Simulation summary

V₂O₃(100) surface (C2/m), slab thickness = 9.9 Å by PBEsol+DMFT => electronic specific heat coefficient C_el/T 8.775 mJ/(mol K²)
CoCu₃(010) surface (C2/m), slab thickness = 4.9 Å by PBEsol+DMFT => electronic specific heat coefficient C_el/T 81.68 mJ/(mol K²)
Pd₃Cd₂ (I4/mmm) by PBEsol+DMFT => electronic specific heat coefficient C_el/T 3.000 mJ/(mol K²)
NiGaSn (F-43m) by PBEsol+DMFT => electronic specific heat coefficient C_el/T 2.541 mJ/(mol K²)
SrLaRh2N2 (P-4m2) by PBEsol+DMFT => electronic specific heat coefficient C_el/T 5.448 mJ/(mol K²)
VRuAgZn (F-43m) by PBEsol+DMFT => electronic specific heat coefficient C_el/T 22.908 mJ/(mol K²)
BaTaNb3O6 (I4/mmm) by PBEsol+DMFT => electronic specific heat coefficient C_el/T 7.08 mJ/(mol K²)
MoAgGa₂ (P4/mmm) by PBEsol+DMFT => electronic specific heat coefficient C_el/T 6.424 mJ/(mol K²)